Computed values

## SrZnN (P4/nmm)
rev-vdW-DF2 results
unit cell volume: 110.9 Å³
number of formula units Z: 2

## Sc5NiCu4 (P4/mmm)
r2SCAN meta-GGA results
unit cell volume (10 atoms): 166.8 Å³

## Sn4C9Si3 (P3m1, no. 156)
PET-MAD-S 1.6 (machine-learned potential) results
unit cell volume: 204.6 Å³
number of formula units Z: 1

## Hg3ZnCdSeTe4 (Cm, no. 8)
r2SCAN meta-GGA results
unit cell volume: 653.0 Å³
number of formula units Z: 2

## Zr2As (P-62m, no. 189)
r2SCAN meta-GGA results
unit cell volume: 179.0 Å³
number of formula units Z: 3

## BaBi2O4 (C2/c, no. 15)
r2SCAN meta-GGA results
unit cell volume (112 atoms): 2458 Å³
volume per atom: 21.95 Å³

## Li3YBi2 (P-3m1, no. 164)
r²SCAN+rVV10 results
unit cell volume: 134.3 Å³
number of atoms in the cell: 6

## Y2HfP3 (I4/mmm, no. 139)
SevenNet-l3i5 (machine-learned potential) results
unit cell volume: 252.8 Å³
number of atoms in the cell: 12

## Zn6SnGe (Pmm2)
r2SCAN meta-GGA results
unit cell volume: 139.5 Å³
number of formula units Z: 1

## orthorhombic barium chloride
r2SCAN meta-GGA results
unit cell volume: 354.5 Å³
number of formula units Z: 4
volume per atom: 29.54 Å³

## V4Ni (C2/m, no. 12)
r2SCAN meta-GGA results
unit cell volume: 125.6 Å³
number of formula units Z: 2

## Ti2N (dititanium nitride) (P4/nmm, no. 129)
r2SCAN meta-GGA results
unit cell volume (Z = 2): 73.14 Å³

## skippenite (Bi2Se2Te) (R-3m)
PET-MAD-S 1.6+D3(BJ) (machine-learned potential) results
unit cell volume (hexagonal axes, 15 atoms): 460.2 Å³
volume per atom: 30.68 Å³

## eta-carbide Mo3Co3C
r2SCAN meta-GGA results
unit cell volume (112 atoms): 1351 Å³

## HfSiO4 (hafnium silicate) (Cmmm, no. 65)
GGA-PBEsol results
unit cell volume: 121.2 Å³
number of formula units Z: 2
volume per atom: 10.10 Å³

## YGa (Cmcm, no. 63)
GGA-PBE results
unit cell volume (Z = 4): 193.0 Å³